DFT results

27R-SiC (space group R3m), C vacancy, site 3a at 0 0 0.25, in the growth that favours it most / r2SCAN with HSE06 band edges / energy of formation for net charge +2 with the electron chemical potential at the VBM: 0.51 eV / energy of formation for net charge +1 with the electron chemical potential at the VBM: 2.19 eV / energy of formation for net charge 0 with the electron chemical potential at the VBM: 4.20 eV / energy of formation for net charge -1 with the electron chemical potential at the VBM: 6.99 eV / energy of formation for net charge -2 with the electron chemical potential at the VBM: 9.86 eV